Simulation summary

Crystal & Space group & Case & experimental value & Functional & Remark & Result \\
\hline
monoclinic Bi2 Cl1 S4 Sc1 & C2/m & - & - & strained cells' levels (r2SCAN, without spin-orbit coupling) & - & electron deformation potential 1.8 eV \\
rhombohedral La2 Ni1 Te1 & R$\bar{3}$m & - & - & r2SCAN+rVV10 & - & La–Ni nearest-neighbor distance 2.92 angstrom; La–Te nearest-neighbor distance 3.29 angstrom \\
LuInTe2 & R3m & - & - & PET-OMAD-S (machine-learned potential) & without LO-TO splitting & ω$_{max}$(Γ) 130 cm⁻¹ \\
cubic Ca1 Se8 Y6 & Fm$\bar{3}$m & - & - & r2SCAN+rVV10 & - & C11 182 GPa; C12 20.2 GPa; C44 29.4 GPa \\
orthorhombic Fe1 Li1 N1 & Pnma & - & - & r²SCAN & - & principal EFG component V$_{zz}$ at the N site 1.08 ×10²¹ V/m²; nitrogen electric field gradient (EFG) asymmetry parameter 0.69; magnitude of C$_{Q}$(N) 0.532 MHz; highest N NQR frequency 0.491 MHz \\
orthoferrite SmFeO$_{3}$ & Pnma & - & optical gap 2.06 eV & HSE & 4f levels left out & theoretical energy gap 3.63 eV \\
RbCuCl3 & C2/c & - & - & r2SCAN+U+rVV10 & - & Cu–Cl nearest-neighbor distance 2.29 angstrom; Rb–Cl nearest-neighbor distance 3.34 angstrom \\
cubic Al16 Pd7 Sc6 & Fm$\bar{3}$m & (110) facet, Sc$_{2}$Pd$_{3}$Al$_{8}$ termination above 2 Al and, on the other side, 2 Al termination above 2 Sc & - & r²SCAN & - & γ$_{avg}$ 1.46 J/m^2; azimuthally averaged mean surface stress (tensile > 0) 1.9 N/m \\